Calculations on K2Y2UTe6 (space group C2/m) with HSE06 yield a calculated band gap of 1.72 eV. With MS-B86bl, we obtain for the (11-20) surface of CdGaAsS (space group R3m) (12.1 Å film) a calculated smallest direct gap of 1.532 eV. Calculations on LaIn2 (space group Fd-3m) with r2SCAN yield a formation energy of -0.63 eV per atom. With r2SCAN+rVV10, we obtain for Mg(10-10) on a ZrPtGe(101) substrate a work of separation of 2.55 J/m², a shortest distance across of 2.59 Å and a contact potential of -0.973 eV. Calculations on AuCu4In (space group P3m1) with r2SCAN yield a volume of 14.7 Å³ per atom. Calculations on Mg2CrBr6 (space group C2/m) with r2SCAN+U+rVV10 yield a formation energy of -1.45 eV per atom. With r2SCAN+rVV10, we obtain for C24H20N2O10Pb2 (space group P-1) an energy above hull of 161 meV/atom, a cohesive energy of 5.17 eV/atom, a density of 2.63 g/cm³ and a formation energy with spin-orbit coupling of -0.403 eV/atom. With r2SCAN, we obtain for Au5ZnIn (space group Cmcm) an interband ε2 (3 eV) of 7.0 and an interband ε2 (5 eV) of 4.6.